First-principles data

r2SCAN run on DyCo(CN)6 (P63/mmc, hexagonal) finished: modulus of rigidity (G) = 16.0 GPa, Young modulus = 43.8 GPa, Poisson's ratio (μ) = 0.37, ρ = 2.03 g/cm3, K = 55.5 GPa, universal elastic anisotropy (AU) = 4.9
r2SCAN run on Zr5AlPb2 (I4/mcm, tetragonal) finished: modulus of rigidity (G) = 55.5 GPa, Young modulus = 142 GPa, Poisson's ratio (μ) = 0.28, ρ = 8.33 g/cm3, K = 106 GPa, universal elastic anisotropy (AU) = 0.14
r2SCAN run on CaPd2Al5 (Immm) finished: modulus of rigidity (G) = 43.9 GPa, Young modulus = 113 GPa, Poisson's ratio (μ) = 0.29, ρ = 4.43 g/cm3, K = 88.6 GPa, universal elastic anisotropy (AU) = 0.14
r2SCAN run on Ca3Rh (P63/m) finished: modulus of rigidity (G) = 13.6 GPa, Young modulus = 34.9 GPa, Poisson's ratio (μ) = 0.28, ρ = 3.08 g/cm3, K = 24.6 GPa, universal elastic anisotropy (AU) = 2.1
r2SCAN+U run on Gd7Cu15AuTaO32 (P1, triclinic) finished: modulus of rigidity (G) = 67 GPa, Young modulus = 178 GPa
r2SCAN run on LuCo3B2 (P6/mmm) finished: modulus of rigidity (G) = 144 GPa, Young modulus = 356 GPa, Poisson's ratio (μ) = 0.23, ρ = 9.89 g/cm3, K = 221 GPa, universal elastic anisotropy (AU) = 0.10
PBEsol run on LiBe3Al2 (P63/mmc) finished: modulus of rigidity (G) = 53 GPa, Young modulus = 130 GPa
r2SCAN run on Ta2Nb3C4 (C2/m, monoclinic) finished: modulus of rigidity (G) = 169 GPa, Young modulus = 417 GPa, Poisson's ratio (μ) = 0.24, ρ = 10.4 g/cm3, K = 261 GPa, universal elastic anisotropy (AU) = 0.19
r2SCAN run on TiTa2Rh9 (P4/mmm, tetragonal) finished: modulus of rigidity (G) = 159 GPa, Young modulus = 399 GPa, Poisson's ratio (μ) = 0.26, ρ = 13 g/cm3, K = 274 GPa, universal elastic anisotropy (AU) = 0.35
r2SCAN+rVV10 run on BeTe (R-3m) finished: modulus of rigidity (G) = 18.6 GPa, Young modulus = 46.0 GPa, Poisson's ratio (μ) = 0.24, ρ = 4.82 g/cm3, K = 22.4 GPa, universal elastic anisotropy (AU) = 6.2 [experimental value: BeTe (F-43m): bulk modulus 66.8 GPa; BeTe (zincblende, F-43m): density 5.09 g/cm³ (calculated density)]
r2SCAN+rVV10 run on DyScSb (P4/nmm, tetragonal) finished: modulus of rigidity (G) = 48.1 GPa, Young modulus = 119 GPa, Poisson's ratio (μ) = 0.24, ρ = 7.23 g/cm3, K = 77.1 GPa, universal elastic anisotropy (AU) = 0.40
r2SCAN run on Ba6Au3In (P21/m, monoclinic) finished: modulus of rigidity (G) = 7 GPa, Young modulus = 19 GPa